Compound  Symmetry  Method  Remark  Result
trigonal CaMg2Bi2(0001)/monoclinic Nb2O5(100)  -  r2SCAN+rVV10  -  separation work 0.862 J/m2; shortest film–substrate distance 2.01 Å
RuPtNiAl  F-43m  MACE-MPA-0 (machine-learned potential)  -  lowest optical phonon frequency at Γ (imaginary shown as negative) 149.1 cm^-1
Mo0.25W0.75Te2 on SnSe2  -  r2SCAN+rVV10  unreliable, as it has next to no gap  binding energy per unit area 15.4 meV/Å²; interlayer distance d 3.66 Å; interface dipole -0.388 eV
Y2PdAu  #123  r2SCAN  -  plasma energy 5.86 eV; RMS Fermi velocity 6.56 ×10⁵ m/s; resistivity–mean free path product (ρλ) 9.83 ×10⁻¹⁶ Ω m²; ωp,min 5.82 eV; plasma frequency along the direction where it is highest 5.93 eV; ρλ along the most favorable axis 9.71 ×10⁻¹⁶ Ω m²